Calculated properties

compound & symmetry & theory & remark & result \\
\hline
gamma-nickel orthosilicate & - & MACE-MPA-0 (machine-learned potential) & - & unit cell volume (Z = 8) 539.4 Å³ \\
ZrPd$_6$Zn & #123 & r²SCAN & - & unit cell volume 122.6 Å³; number of atoms in the cell 8 \\
Te$_2$AsPS & #12 & r2SCAN+D3(BJ) & - & unit cell volume 488.3 Å³; number of formula units Z 4 \\
Cd5ZnP2BiAs & Amm2 & PBE & - & unit cell volume (20 atoms) 538.8 Å³ \\
W & Im-3m & r²SCAN & - & unit cell volume 31.95 Å³; number of atoms in the cell 2; volume per atom 15.97 Å³ \\
FePt$_2$Pd & #123 & PBEsol & not the ground state & unit cell volume (4 atoms) 56.40 Å³; volume per atom 14.10 Å³ \\
Ti$_2$Pd$_2$Ag & #127 & r2SCAN+D3(BJ)-ATM & - & unit cell volume (10 atoms) 161.7 Å³ \\
PtSbS & #198 & PBEsol & - & unit cell volume (Z = 4) 235.9 Å³ \\
Ga$_2$Al$_3$P$_5$ & #160 & r²SCAN & - & unit cell volume (hexagonal axes) 613.2 Å³; number of formula units Z 3 \\
Ba$_4$Si$_2$SeS$_7$ & #1 & r²SCAN & - & unit cell volume 387.6 Å³; number of atoms in the cell 14; volume per atom 27.69 Å³ \\
In$_3$TaO$_6$ & #149 & r²SCAN & - & unit cell volume 172.6 Å³; number of atoms in the cell 10 \\
δ′-NbN & P63/mmc & PET-MAD-S 1.6 (machine-learned potential) & - & unit cell volume 43.48 Å³; number of formula units Z 2; volume per atom 10.87 Å³ \\
GaScAl$_2$O$_6$ & #146 & MACE-MPA-0 (machine-learned potential) & - & unit cell volume (hexagonal axes) 294.3 Å³; number of formula units Z 3 \\
Li$_3$Cr$_3$TiO$_8$ & #166 & r2SCAN+U & - & unit cell volume (hexagonal axes, 45 atoms) 428.4 Å³; volume per atom 9.520 Å³ \\
AgAlO2 & I-42d & PBEsol & - & unit cell volume 199.8 Å³; number of formula units Z 4; volume per atom 12.49 Å³ \\
SbNi3O6 & R3 & PBE+U & - & unit cell volume (hexagonal axes) 318.6 Å³; number of atoms in the cell 30; volume per atom 10.62 Å³ \\
In$_2$B$_3$Sb$_5$ & #160 & r²SCAN & - & unit cell volume (hexagonal axes, Z = 3) 730.9 Å³; volume per atom 24.36 Å³ \\
aluminum monoxycarbide (Al$_2$CO) & #166 & PET-OMAD-S+D3(BJ) (machine-learned potential) & - & unit cell volume (hexagonal axes) 233.8 Å³; number of formula units Z 6 \\
LiLa3HfTiO9 & P21/c & r²SCAN & - & unit cell volume (60 atoms) 772.2 Å³ \\
Zr$_3$PtAl$_3$Ge$_2$ & #189 & PBEsol & - & unit cell volume (Z = 1) 155.3 Å³ \\
LaCu$_4$Si$_2$ & #65 & r²SCAN & - & unit cell volume (Z = 2) 217.0 Å³ \\
Mg$_2$Hg$_2$ZnS$_5$ & #160 & HISS+SOC & - & unit cell volume (hexagonal axes) 689.0 Å³; number of formula units Z 3 \\
CdSn & #221 & PBEsol & - & unit cell volume (2 atoms) 48.79 Å³; volume per atom 24.39 Å³ \\
Ti$_4$W & #11 & r²SCAN & - & unit cell volume 168.7 Å³; number of formula units Z 2 \\
Sr$_3$Y$_2$P$_4$ & #12 & r²SCAN & - & unit cell volume (Z = 16) 3982 Å³ \\
SrCu$_3$SbO$_5$ & #17 & r²SCAN & - & unit cell volume 556.0 Å³; number of atoms in the cell 40; volume per atom 13.90 Å³ \\
Bi(SO$_3$)F & #11 & r²SCAN & - & unit cell volume (12 atoms) 208.3 Å³ \\
MgAlB$_4$ & #71 & r²SCAN & - & unit cell volume 106.6 Å³; number of atoms in the cell 12 \\
BaTiV$_2$O$_8$ & #164 & HSE06 & - & unit cell volume 186.5 Å³; number of atoms in the cell 12 \\
Ta2WTi & Fm-3m & HSE06 & - & unit cell volume 273.6 Å³; number of formula units Z 4; volume per atom 17.10 Å³ \\
CaTl2I4 & C2/m & PET-MAD-S 1.6 (machine-learned potential) & - & unit cell volume 591.0 Å³; number of atoms in the cell 14 \\
RhAs2 & Pnnm & r²SCAN & - & unit cell volume (Z = 2) 105.4 Å³ \\